PET-OMat-S (machine-learned potential) predicts that La2Ni3ZnSb4 (space group P-4m2) has a mean atomic volume of 21.2 Å3/atom. SOGGA gives tetragonal FePt2Hg (space group P4/mmm) a mean atomic volume of 15.2 Å3/atom.